| compound | space group | method | ΔH_f [eV atom⁻¹] |
|---|---|---|---|
| NdRh3C | Pm-3m, no. 221 | r2SCAN meta-GGA | -0.44 |
| Zr3NiIr2Ga3 | P-62m, no. 189 | r2SCAN meta-GGA | -0.87 |